Computed values

Compound & Space group & Method & Result \\
\hline
CaMgCu$_{4}$ & F$\bar{4}$3m & DFT-r2SCAN & stiffness coefficient c$_{11}$ 123 GPa; stiffness coefficient c$_{12}$ 67.3 GPa; stiffness coefficient c$_{44}$ 37.5 GPa \\
CoFe$_{2}$V$_{3}$(PO$_{4}$)$_{6}$ & P1 & r²SCAN+U & stiffness coefficient c$_{44}$ 53.6 GPa; stiffness coefficient c$_{55}$ 44.8 GPa; stiffness coefficient c$_{66}$ 49.2 GPa; stiffness coefficient c$_{14}$ 9.7 GPa; stiffness coefficient c$_{15}$ 3.3 GPa; stiffness coefficient c$_{16}$ 2.5 GPa \\
La$_{3}$SnO & P$\bar{1}$ & r²SCAN+rVV10 & stiffness coefficient c$_{24}$ 11.8 GPa; stiffness coefficient c$_{25}$ -2.5 GPa; stiffness coefficient c$_{26}$ -0.2 GPa; stiffness coefficient c$_{34}$ 4.2 GPa; stiffness coefficient c$_{35}$ 2.6 GPa; stiffness coefficient c$_{36}$ -2.1 GPa \\
MgCrSn$_{4}$ & I4/mcm & DFT-r2SCAN & stiffness coefficient c$_{11}$ 94.2 GPa; stiffness coefficient c$_{12}$ 29.9 GPa; stiffness coefficient c$_{13}$ 30.3 GPa; stiffness coefficient c$_{33}$ 97.9 GPa; stiffness coefficient c$_{44}$ 21.1 GPa; stiffness coefficient c$_{66}$ 26.7 GPa \\
MgWF6 & R-3 & r²SCAN+U & stiffness coefficient c$_{15}$ 11.4 GPa \\
C$_{16}$H$_{38}$I$_{2}$N$_{4}$O$_{2}$ & P$\bar{1}$ & r²SCAN+rVV10 & stiffness coefficient c$_{44}$ 8.4 GPa; stiffness coefficient c$_{55}$ 7.3 GPa; stiffness coefficient c$_{66}$ 6.6 GPa; stiffness coefficient c$_{14}$ 0.9 GPa; stiffness coefficient c$_{15}$ -1.1 GPa; stiffness coefficient c$_{16}$ -1.1 GPa \\
C$_{11}$H$_{11}$FO$_{2}$ & P2$_{1}$ & r²SCAN+rVV10 & stiffness coefficient c$_{46}$ 1.3 GPa \\
Y$_{4}$Ge$_{7}$ & C222$_{1}$ & DFT-r2SCAN & stiffness coefficient c$_{44}$ 46.1 GPa; stiffness coefficient c$_{55}$ 38.7 GPa; stiffness coefficient c$_{66}$ 47.3 GPa \\
Mn$_{12}$O$_{7}$F$_{17}$ & P1 & r²SCAN+U & stiffness coefficient c$_{44}$ 37.8 GPa; stiffness coefficient c$_{55}$ 43.3 GPa; stiffness coefficient c$_{66}$ 60.5 GPa; stiffness coefficient c$_{14}$ 0.4 GPa; stiffness coefficient c$_{15}$ -5.4 GPa; stiffness coefficient c$_{16}$ -15.6 GPa \\
Li2UBr6 & C2/m & r²SCAN+U & stiffness coefficient c$_{11}$ 14.2 GPa; stiffness coefficient c$_{12}$ 5.8 GPa; stiffness coefficient c$_{13}$ 6.7 GPa; stiffness coefficient c$_{22}$ 25.9 GPa; stiffness coefficient c$_{23}$ 9.6 GPa; stiffness coefficient c$_{33}$ 37.8 GPa \\
CrPd$_{5}$P & P4/mmm & DFT-r2SCAN & stiffness coefficient c$_{11}$ 236 GPa; stiffness coefficient c$_{12}$ 167 GPa; stiffness coefficient c$_{13}$ 120 GPa; stiffness coefficient c$_{33}$ 256 GPa; stiffness coefficient c$_{44}$ 56.1 GPa; stiffness coefficient c$_{66}$ 103 GPa \\
Mg4Rh2SnGe & P-6m2 & DFT-r2SCAN & stiffness coefficient c$_{11}$ 191 GPa; stiffness coefficient c$_{12}$ 102 GPa; stiffness coefficient c$_{13}$ 41.8 GPa; stiffness coefficient c$_{33}$ 124 GPa; stiffness coefficient c$_{44}$ 47.2 GPa \\
C8H13ClN4O3 & C2 & r²SCAN+rVV10 & stiffness coefficient c$_{46}$ -1.2 GPa \\
CrTa2O5N & P1 & r²SCAN+U & stiffness coefficient c$_{45}$ -1.0 GPa; stiffness coefficient c$_{46}$ 0.2 GPa; stiffness coefficient c$_{56}$ -1.0 GPa \\
ErCoO$_{3}$ perovskite & - & r²SCAN+U & stiffness coefficient c$_{44}$ 98.8 GPa; stiffness coefficient c$_{55}$ 145 GPa; stiffness coefficient c$_{66}$ 137 GPa \\
SrPd$_{2}$Ga$_{2}$ & I4/mmm & DFT-r2SCAN & stiffness coefficient c$_{11}$ 109 GPa; stiffness coefficient c$_{12}$ 60.1 GPa; stiffness coefficient c$_{13}$ 72.2 GPa; stiffness coefficient c$_{33}$ 102 GPa; stiffness coefficient c$_{44}$ 30.1 GPa; stiffness coefficient c$_{66}$ 7.4 GPa \\